Simulation summary

compound; space group; method; remark; result
O4Rb4Sn; P-43n, #218; r²SCAN; -; "unit cell volume 1567 Å³; number of atoms in the cell 72"
Co4NiTa; F-43m, #216; r²SCAN; doubtful; unit cell volume (24 atoms) 285.8 Å³
Ba4Te3; I-43d, #220; r2SCAN+rVV10; -; "unit cell volume 1106 Å³; number of atoms in the cell 28"
S3SeSn2; Pm, #6; PBE+D3(BJ); -; unit cell volume (6 atoms) 139.2 Å³
CrMoO8Pb2; I-4m2, #119; MACE-MPA-0 (machine-learned potential); -; unit cell volume (24 atoms) 418.8 Å³
HgMg2O3; I4/mmm, #139; PBEsol; -; unit cell volume (Z = 2) 138.0 Å³
Hg2Th; P6/mmm, #191; r²SCAN; -; unit cell volume (3 atoms) 75.24 Å³
Cu2MgSiTe4; I-42m; HSEsol; -; "unit cell volume 434.6 Å³; number of formula units Z 2"
AlPdYZn2; Imm2, #44; HSEsol; -; "unit cell volume 179.4 Å³; number of formula units Z 2"
Ba3Mo4O16Sr; P1, #1; r²SCAN; -; "unit cell volume 389.3 Å³; number of atoms in the cell 24; volume per atom 16.22 Å³"
AsCrRh; P-62m, #189; MACE-MPA-0 (machine-learned potential); not the ground state; "unit cell volume (Z = 3) 136.2 Å³; volume per atom 15.13 Å³"
Pb2Po2S3Sc2; P-3m1, #164; rev-vdW-DF2; -; "unit cell volume (Z = 1) 240.0 Å³; volume per atom 26.66 Å³"
NbNi2V3; P4/mmm, #123; r²SCAN; -; "unit cell volume 78.99 Å³; number of formula units Z 1"
Na6TeSeH2; Fm-3m; rVV10; -; "unit cell volume 799.2 Å³; number of atoms in the cell 40"
CdPb2S2Se; I4/mmm, #139; PBE; -; "unit cell volume 314.1 Å³; number of formula units Z 2"
TaNbMo2P4; Pmm2; PET-OMAD-S (machine-learned potential); -; "unit cell volume 118.2 Å³; number of atoms in the cell 8"